formula & symmetry & case & method & remark & result \\
\hline
Fe3Al2Si & P-3m1 & -1% biaxial strain in the (0001) plane & DFT (PBEsol) & - & N(E) within ~0.2 eV of EF 0.905 states/eV per atom; near-EF spin polarization -31.05 %; maximum atom-resolved spin moment 0.342 μB; average in-plane stress (tensile positive) -5.032 GPa \\
Ti3MnPd4 & P4/mmm & -2.4% (001) biaxial strain, out-of-plane dimension fixed & r2SCAN meta-GGA & - & N(E) within ~0.2 eV of EF 0.527 states/eV per atom; E(ε) − E(0) 22.49 meV atom⁻¹; average in-plane stress (tensile positive) -10.57 GPa \\
IrCo2NiGe4 & Pm & - & DFT-LDA & - & N(E) within ~0.2 eV of EF 0.468 states/eV per atom \\
ZnAl3 & - & (110) slab, thickness ≈ 8 Å, indexed as {100} in the underlying cubic cell, In substituted for the outermost Al & rev-vdW-DF2 & doubtful & N(E) within ~0.2 eV of EF 0.467 states/eV per atom \\
CaCu4Zn2 & - & (101) slab, roughly 8 angstroms thick, using the ordered phase's crystallographic axes, outermost copper atoms replaced by manganese & DFT (PBEsol) & - & N(E) within ~0.2 eV of EF 0.630 states/eV per atom; near-EF spin polarization -42.19 %; maximum atom-resolved spin moment 3.656 μB \\
CeTi2B2 & I4/mmm & - & revTPSS & - & N(E) within ~0.2 eV of EF 1.248 states/eV per atom \\
CoAg3Zn4 & P4/mmm & - & r2SCAN meta-GGA & - & N(E) within ~0.2 eV of EF 0.286 states/eV per atom \\
NiSn & P63/mmc & uniaxial strain ε = -1.5% along [0001] & HSEsol & - & N(E) within ~0.2 eV of EF 0.365 states/eV per atom; ⟨vF⟩ 10.07 10⁵ m/s; E(ε) − E(0) 2.089 meV atom⁻¹; applied uniaxial stress (σ > 0 for tension) -2.514 GPa \\
CoPt7 & Fm-3m & - & r2SCAN meta-GGA & doubtful & N(E) within ~0.2 eV of EF 0.970 states/eV per atom; near-EF spin polarization -15.12 % \\
HgAl2PbBr4 & C2/m & - & HISS+SOC & - & N(E) within ~0.2 eV of EF 0.159 states/eV per atom \\
Hf5TaSiC3 & P3m1 & - & DFT-LDA & - & N(E) within ~0.2 eV of EF 0.483 states/eV per atom \\
NbZn2 & Immm & same cell size and shape as NbPd2 & HSE06 hybrid DFT & - & N(E) within ~0.2 eV of EF 0.852 states/eV per atom; ⟨vF⟩ 3.390 10⁵ m/s \\
Ta2Te3 & C2/m & sheet, 1 layer & rVV10 & - & N(E) within ~0.2 eV of EF 0.442 states/eV per atom \\
HfTiZr4Si4 & P4/m & +2% biaxial strain in the (001) plane, other dimensions held & HSE03 & - & N(E) within ~0.2 eV of EF 0.704 states/eV per atom; E(ε) − E(0) 15.39 meV atom⁻¹; average in-plane stress (tensile positive) 6.571 GPa \\
Sr2SnPbSi & Pm & - & HSE12s & - & N(E) within ~0.2 eV of EF 0.314 states/eV per atom \\
Nb2PdSi2 & Immm & - & DFT-LDA & - & N(E) within ~0.2 eV of EF 0.333 states/eV per atom \\
Au3Ag5 & I-4m2 & (100) facet, 8.1 Å slab & HISS & - & N(E) within ~0.2 eV of EF 0.266 states/eV per atom \\
MnNi3Ga2 & P-3m1 & (10-10) facet, 3.5 Å slab & r2SCAN meta-GGA & - & N(E) within ~0.2 eV of EF 0.589 states/eV per atom; near-EF spin polarization -50.38 %; maximum atom-resolved spin moment 3.916 μB \\
SrPdAg4 & P-6m2 & - & optB86b-vdW & - & N(E) within ~0.2 eV of EF 0.285 states/eV per atom \\
Sc2Zr3N4 & P-3m1 & - & r2SCAN+rVV10 & doubtful: the k-mesh, or the interpolation on it, may be too coarse & N(E) within ~0.2 eV of EF 0.347 states/eV per atom \\
GaGe2SbSe5 & P3m1 & same cell size and shape as ScGe2SbSe5 & r2SCAN meta-GGA & - & N(E) within ~0.2 eV of EF 0.234 states/eV per atom \\
Ca2PtAu & Fm-3m & - & WC & - & N(E) within ~0.2 eV of EF 0.468 states/eV per atom; ⟨vF⟩ 6.943 10⁵ m/s \\
Mo2RhCu & Pmmm & - & GAM & - & N(E) within ~0.2 eV of EF 0.736 states/eV per atom; ⟨vF⟩ 3.999 10⁵ m/s \\
CuSnBiSb & Pm & - & DFT (PBEsol) & - & N(E) within ~0.2 eV of EF 0.349 states/eV per atom \\